Simulation summary

NH4AgZn2F6 in Pmn21, no. 31, (2 1 0) face
functional: r2SCAN
surface energy: 0.54 J/m²

tetragonal CsTcO4, (0 0 1) face, 13.9 Å slab
functional: rSCAN
remark: doubtful: it includes the strain energy of another functional's geometry
surface energy: 0.13 J/m²

CdIn4Sb4Se in R3m, (10-11) surface
functional: r2SCAN+rVV10
surface energy: 0.64 J/m²

BaCu3Se3 in Pm-3n, no. 223, (2 2 1) face
functional: r2SCAN
surface energy: 0.37 J/m²

La4PtTe2S in P2/m, no. 10, (0 0 1) face, half a layer of Te termination above La
functional: r2SCAN+rVV10
surface energy: 1.08 J/m²

ordered K0.5Na0.5SbSe2 in P-1, no. 2, (1 0 -1) face
functional: r2SCAN+rVV10
surface energy: 0.27 J/m²

Gd2Mn2Ni5Cu3 in Cmc21, no. 36, (1 1 2) face
functional: r2SCAN
surface energy: 1.79 J/m²

MgHfBi in P4/nmm, no. 129, (1 0 0) face, 10.8 Å slab
functional: PET-OMat-S (machine-learned potential)
surface energy: 1.01 J/m²

TiNb4Al in P4/mmm, no. 123, (1 0 2) face
functional: LDA
surface energy: 2.41 J/m²

TiAgZnIn in P4mm, no. 99, (1 1 0) face, 4.2 Å slab
functional: PET-MAD-S 1.6 (machine-learned potential)
surface energy: 1.19 J/m²

PdNi2 in P-3m1, no. 164, (10-10) face, 4.5 Å slab
functional: HSE06
remark: doubtful: it includes the strain energy of another functional's geometry
surface energy: 1.55 J/m²

As2SeS2 in R-3m, no. 166, (01-18) face
functional: r2SCAN+rVV10
remark: perhaps lowered by a distortion
surface energy: 0.22 J/m²